With r²SCAN+rVV10, we obtain for CdSbI (space group P2₁/m, no. 11) an electron effective mass of 0.24 m_e.